DFT results

## SrAsS₃ [P2₁/c]
r2SCAN+rVV10 results
remark: without LO-TO splitting
highest-frequency Γ mode without LO–TO splitting: 450 1/cm